## RhP [Pnma]
r2SCAN results
plasma frequency: 3.27 eV
square root of the mean-square Fermi velocity: 3.67 ×10⁵ m/s
ρλ: 19.6 ×10⁻¹⁶ Ω m²
minimum plasma frequency: 2.65 eV
max. plasma freq.: 3.84 eV
resistivity × MFP along the best axis: 15.1 ×10⁻¹⁶ Ω m²

## BiHgSb [#11]
r2SCAN+rVV10 results
plasma frequency: 2.55 eV
square root of the mean-square Fermi velocity: 6.63 ×10⁵ m/s
ρλ: 54.5 ×10⁻¹⁶ Ω m²
minimum plasma frequency: 2.42 eV
max. plasma freq.: 2.66 eV
resistivity × MFP along the best axis: 52.8 ×10⁻¹⁶ Ω m²

## SrAg2Al [P63/mmc]
r2SCAN results
plasma frequency: 6.01 eV
square root of the mean-square Fermi velocity: 8.80 ×10⁵ m/s
ρλ: 12.8 ×10⁻¹⁶ Ω m²
minimum plasma frequency: 3.12 eV
max. plasma freq.: 7.02 eV
resistivity × MFP along the best axis: 9.76 ×10⁻¹⁶ Ω m²

## PdLi2Sb [#216]
r2SCAN results
plasma frequency: 6.06 eV
square root of the mean-square Fermi velocity: 8.52 ×10⁵ m/s
ρλ: 11.7 ×10⁻¹⁶ Ω m²

## BiHfSe [P3m1]
r2SCAN+rVV10 results
plasma frequency: 3.93 eV
square root of the mean-square Fermi velocity: 6.05 ×10⁵ m/s
ρλ: 21.0 ×10⁻¹⁶ Ω m²
minimum plasma frequency: 0.82 eV
max. plasma freq.: 4.78 eV
resistivity × MFP along the best axis: 14.5 ×10⁻¹⁶ Ω m²

## MgPd5Zn4 [P4/mmm]
r2SCAN results
plasma frequency: 6.73 eV
square root of the mean-square Fermi velocity: 10.7 ×10⁵ m/s
ρλ: 12.3 ×10⁻¹⁶ Ω m²
minimum plasma frequency: 6.36 eV
max. plasma freq.: 7.41 eV
resistivity × MFP along the best axis: 10.5 ×10⁻¹⁶ Ω m²

## Re4NdSi2 [#58]
r2SCAN results
plasma frequency: 2.40 eV
square root of the mean-square Fermi velocity: 3.09 ×10⁵ m/s
ρλ: 28.2 ×10⁻¹⁶ Ω m²
minimum plasma frequency: 1.19 eV
max. plasma freq.: 3.64 eV
resistivity × MFP along the best axis: 12.9 ×10⁻¹⁶ Ω m²

## La3Zn2Ga4 [C2/m]
r2SCAN results
plasma frequency: 2.59 eV
square root of the mean-square Fermi velocity: 3.30 ×10⁵ m/s
ρλ: 27.0 ×10⁻¹⁶ Ω m²
minimum plasma frequency: 2.02 eV
max. plasma freq.: 2.89 eV
resistivity × MFP along the best axis: 21.9 ×10⁻¹⁶ Ω m²

## IrNi2S4 [#74]
r2SCAN results
plasma frequency: 2.30 eV
square root of the mean-square Fermi velocity: 2.23 ×10⁵ m/s
ρλ: 24.7 ×10⁻¹⁶ Ω m²
minimum plasma frequency: 2.00 eV
max. plasma freq.: 2.73 eV
resistivity × MFP along the best axis: 17.8 ×10⁻¹⁶ Ω m²

## AgPdCa2 [#11]
r2SCAN results
plasma frequency: 4.44 eV
square root of the mean-square Fermi velocity: 6.70 ×10⁵ m/s
ρλ: 17.9 ×10⁻¹⁶ Ω m²
minimum plasma frequency: 3.96 eV
max. plasma freq.: 5.09 eV
resistivity × MFP along the best axis: 14.4 ×10⁻¹⁶ Ω m²

## GaZnNiLi [#216]
r2SCAN results
plasma frequency: 7.90 eV
square root of the mean-square Fermi velocity: 9.53 ×10⁵ m/s
ρλ: 7.59 ×10⁻¹⁶ Ω m²

## ZnTi6Se2 [#189]
r2SCAN results
plasma frequency: 1.83 eV
square root of the mean-square Fermi velocity: 2.31 ×10⁵ m/s
ρλ: 36.5 ×10⁻¹⁶ Ω m²
minimum plasma frequency: 1.67 eV
max. plasma freq.: 2.12 eV
resistivity × MFP along the best axis: 30.8 ×10⁻¹⁶ Ω m²

## La2Rh4ZnSn3 [P-4m2]
r2SCAN results
plasma frequency: 3.54 eV
square root of the mean-square Fermi velocity: 3.78 ×10⁵ m/s
ρλ: 16.7 ×10⁻¹⁶ Ω m²
minimum plasma frequency: 2.57 eV
max. plasma freq.: 3.94 eV
resistivity × MFP along the best axis: 13.3 ×10⁻¹⁶ Ω m²

## InRhPt2 [#123]
r2SCAN results
plasma frequency: 5.83 eV
square root of the mean-square Fermi velocity: 4.95 ×10⁵ m/s
ρλ: 7.84 ×10⁻¹⁶ Ω m²
minimum plasma frequency: 5.38 eV
max. plasma freq.: 6.04 eV
resistivity × MFP along the best axis: 7.45 ×10⁻¹⁶ Ω m²

## CrZr2Si2 [#12]
r2SCAN results
plasma frequency: 1.70 eV
square root of the mean-square Fermi velocity: 2.05 ×10⁵ m/s
ρλ: 38.7 ×10⁻¹⁶ Ω m²
minimum plasma frequency: 1.31 eV
max. plasma freq.: 2.00 eV
resistivity × MFP along the best axis: 26.9 ×10⁻¹⁶ Ω m²

## PtNi2Sr [#166]
r2SCAN results
plasma frequency: 3.60 eV
square root of the mean-square Fermi velocity: 3.86 ×10⁵ m/s
ρλ: 15.9 ×10⁻¹⁶ Ω m²
minimum plasma frequency: 1.95 eV
max. plasma freq.: 4.19 eV
resistivity × MFP along the best axis: 11.4 ×10⁻¹⁶ Ω m²